Simulation summary

DFT-r2SCAN predicts that LiCuC4O4 [I-4] has a volume of the unit cell (20 atoms) of 271.0 Å³.
BEEF-vdW predicts that CuPS3 [C2/m] has a volume of the unit cell (20 atoms) of 450.8 Å³.
DFT (LDA) predicts that CuSnO2 [P4mm] has a volume of the unit cell (Z = 1) of 54.61 Å³.
MACE-MPA-0 (machine-learned potential) predicts that TiSiO4 [I4_1md] has a volume of the unit cell of 223.5 Å³ and a number of atoms in the cell of 24.
GFN1-xTB (tight binding) gives hexagonal-diamond Ge [P63/mmc] a volume of the unit cell (4 atoms) of 97.38 Å³.
DFT-r2SCAN gives LaNb3O6 [P-62m] a volume of the unit cell (10 atoms) of 136.2 Å³.
SevenNet-0 (machine-learned potential) predicts that Si4Ge3C [P3m1] has a volume of the unit cell (8 atoms) of 148.8 Å³.
rVV10 predicts that CO2 [P4_2/mnm] (remark: doubtful: two programs disagree under rVV10) has a volume of the unit cell of 83.75 Å³ and a number of formula units Z of 2.
DFT (LDA) predicts that Ni3Sn2Bi2 [C2/m] has a volume of the unit cell of 257.6 Å³ and a number of atoms in the cell of 14.
DFT-PBE predicts that Be3MnN4 [Pmn2_1] has a volume of the unit cell (16 atoms) of 132.3 Å³.
DFT-r2SCAN predicts that anti-B-sesquioxide-type Mg3N2 has a volume of the unit cell of 345.1 Å³ and a number of atoms in the cell of 30.
DFT-r2SCAN predicts that NaHf4Tc3Au2 [P4/mmm] has a volume of the unit cell of 185.8 Å³ and a number of formula units Z of 1.
r2SCAN+rVV10 gives V2Re2S3Te5 [P3m1] (remark: doubtful) a volume of the unit cell of 271.2 Å³ and a number of formula units Z of 1.
DFT-r2SCAN gives B2 PdAl a volume of the unit cell of 28.42 Å³ and a number of atoms in the cell of 2.
vdW-DF-cx predicts that La2GaCu3O6 [C2/m] has a volume of the unit cell of 374.0 Å³ and a number of atoms in the cell of 24.
DFT-r2SCAN predicts that TaZnGa2 [P4/mmm] has a volume of the unit cell of 61.09 Å³ and a number of atoms in the cell of 4.
DFT-r2SCAN predicts that MnAuSb2 [Pm] has a volume of the unit cell of 87.84 Å³ and a number of formula units Z of 1.
MS2 gives galena (PbS) a volume of the unit cell (8 atoms) of 210.3 Å³.
SevenNet-0+D3(BJ) (machine-learned potential) predicts that GeSi6C7 [R3m] has a volume of the unit cell (hexagonal axes, 42 atoms) of 441.8 Å³.
DFT-PBE predicts that NiCuAg [Cmcm] has a volume of the unit cell of 162.9 Å³, a number of atoms in the cell of 12 and a volume per atom of 13.57 Å³.
optB88-vdW predicts that YMgAl [Imma] has a volume of the unit cell of 270.2 Å³ and a number of atoms in the cell of 12.
PET-OMat-S (machine-learned potential) gives AgZn2InSe4 [Pm] a volume of the unit cell (8 atoms) of 210.3 Å³.
DFT-HSE06 predicts that PuSi [Pm-3m] has a volume of the unit cell of 42.00 Å³ and a number of atoms in the cell of 2.
PET-OMat-S (machine-learned potential) predicts that SrCuAs [P-6m2] has a volume of the unit cell of 68.60 Å³, a number of formula units Z of 1 and a volume per atom of 22.87 Å³.
PBE+U predicts that LiTi2Fe6O13 [P1] has a volume of the unit cell of 255.0 Å³, a number of atoms in the cell of 22 and a volume per atom of 11.59 Å³.
SevenNet-l3i5 (machine-learned potential) predicts that MoSi2-type TaNi2 has a volume of the unit cell (Z = 2) of 79.31 Å³.
PET-OMat-S (machine-learned potential) predicts that TlTe [I4/mcm] has a volume of the unit cell of 559.6 Å³ and a number of formula units Z of 8.
DFT (LDA) predicts that 2H-NbSe2 [P63/mmc] has a volume of the unit cell (Z = 2) of 119.8 Å³.
DFT-PBEsol gives TaSi5C3Ge3 [Pm] a volume of the unit cell (Z = 1) of 174.3 Å³.
r2SCAN+U gives CdMnSnO4 [P4122] a volume of the unit cell (Z = 4) of 372.4 Å³.
DFT-PBEsol predicts that Hf3Si2O10 [R-3m] has a volume of the unit cell (hexagonal axes) of 427.6 Å³ and a number of formula units Z of 3.
DFT-PBEsol gives BaPbMgN6Ge6O6 [R3] a volume of the unit cell (hexagonal axes) of 949.4 Å³ and a number of formula units Z of 3.